Calculated properties

| crystal | symmetry | method | result |
|---|---|---|---|
| monoclinic TiRhCu | #15 | r2SCAN meta-GGA | electronic density of states at the Fermi level N(EF) 0.43 per eV per atom |
| YPtZn2Ga | Imm2 | r2SCAN meta-GGA | average volume per atom 18.1 Å^3/atom |